First-principles data

r²SCAN gives LiScS2 in R-3m, No. 166 a frequency of the most intense IR-active phonon of 228 cm⁻¹, an integrated intensity of the strongest infrared absorption band of 2081 km/mol, a total integrated IR intensity of 2871 km/mol and a highest LO frequency of the IR-active modes of 404 cm⁻¹.
r²SCAN gives Sr3Ta6Si4O26 in P-62m, No. 189 a frequency of the most intense IR-active phonon of 756 cm⁻¹, an integrated intensity of the strongest infrared absorption band of 11310 km/mol, a total integrated IR intensity of 57691 km/mol and a highest LO frequency of the IR-active modes of 1199 cm⁻¹.
r2SCAN+U and HSE06 predicts that Sr2DyMoO6 in P21/c, No. 14 has a frequency of the most intense IR-active phonon of 530 cm⁻¹, an integrated intensity of the strongest infrared absorption band of 1579 km/mol, a total integrated IR intensity of 12138 km/mol and a highest LO frequency of the IR-active modes of 730 cm⁻¹.
r2SCAN+rVV10 and r2SCAN predicts that CsDyCdTe3 in Cmcm has a frequency of the most intense IR-active phonon of 96 cm⁻¹, an integrated intensity of the strongest infrared absorption band of 258 km/mol, a total integrated IR intensity of 732 km/mol and a highest LO frequency of the IR-active modes of 174 cm⁻¹.
r2SCAN+rVV10 and r2SCAN predicts that hexagonal CsMgPO4·6H2O has a frequency of the most intense IR-active phonon of 3114 cm⁻¹, an integrated intensity of the strongest infrared absorption band of 9872 km/mol, a total integrated IR intensity of 33934 km/mol and a highest LO frequency of the IR-active modes of 3355 cm⁻¹.
r²SCAN predicts that Rb2Ni3S4 in Fmmm has a frequency of the most intense IR-active phonon of 93 cm⁻¹, an integrated intensity of the strongest infrared absorption band of 73.6 km/mol, a total integrated IR intensity of 358 km/mol and a highest LO frequency of the IR-active modes of 364 cm⁻¹.
r2SCAN and HSE06 predicts that SrAgF4 in C2/m has a frequency of the most intense IR-active phonon of 373 cm⁻¹, an integrated intensity of the strongest infrared absorption band of 308 km/mol, a total integrated IR intensity of 1244 km/mol and a highest LO frequency of the IR-active modes of 484 cm⁻¹.
r2SCAN+rVV10 and r2SCAN gives RbB5O6(OH)4·2H2O in Aea2, No. 41 a frequency of the most intense IR-active phonon of 3042 cm⁻¹, an integrated intensity of the strongest infrared absorption band of 4636 km/mol, a total integrated IR intensity of 26065 km/mol and a highest LO frequency of the IR-active modes of 3551 cm⁻¹.
r2SCAN+rVV10 and r2SCAN gives Zn2TeSe in R3m, No. 160 a frequency of the most intense IR-active phonon of 184 cm⁻¹, an integrated intensity of the strongest infrared absorption band of 268 km/mol, a total integrated IR intensity of 631 km/mol and a highest LO frequency of the IR-active modes of 238 cm⁻¹.
r²SCAN predicts that CaMgO2 in Pmmn has a frequency of the most intense IR-active phonon of 327 cm⁻¹, an integrated intensity of the strongest infrared absorption band of 818 km/mol, a total integrated IR intensity of 2675 km/mol and a highest LO frequency of the IR-active modes of 656 cm⁻¹.
r²SCAN predicts that BaPtV2O8 in C2/m, No. 12 has a frequency of the most intense IR-active phonon of 715 cm⁻¹, an integrated intensity of the strongest infrared absorption band of 4620 km/mol, a total integrated IR intensity of 11012 km/mol and a highest LO frequency of the IR-active modes of 958 cm⁻¹.
r²SCAN gives α-LiGaO2 a frequency of the most intense IR-active phonon of 337 cm⁻¹, an integrated intensity of the strongest infrared absorption band of 1604 km/mol, a total integrated IR intensity of 2534 km/mol and a highest LO frequency of the IR-active modes of 681 cm⁻¹.
r2SCAN+rVV10 and r2SCAN gives Ba3Te2Se in P-3m1 a frequency of the most intense IR-active phonon of 104 cm⁻¹, an integrated intensity of the strongest infrared absorption band of 438 km/mol, a total integrated IR intensity of 952 km/mol and a highest LO frequency of the IR-active modes of 154 cm⁻¹.
r²SCAN gives BaSrCu2Se2F2 in P4mm, No. 99 a frequency of the most intense IR-active phonon of 284 cm⁻¹, an integrated intensity of the strongest infrared absorption band of 610 km/mol, a total integrated IR intensity of 1827 km/mol and a highest LO frequency of the IR-active modes of 368 cm⁻¹.
r2SCAN+U and HSE06 predicts that CaNiVO(PO4)2 in Pnma, No. 62 has a frequency of the most intense IR-active phonon of 980 cm⁻¹, an integrated intensity of the strongest infrared absorption band of 1516 km/mol, a total integrated IR intensity of 11928 km/mol and a highest LO frequency of the IR-active modes of 1251 cm⁻¹.
r²SCAN gives cubic perovskite CsSrF3 a frequency of the most intense IR-active phonon of 355 cm⁻¹, an integrated intensity of the strongest infrared absorption band of 533 km/mol, a total integrated IR intensity of 979 km/mol and a highest LO frequency of the IR-active modes of 417 cm⁻¹.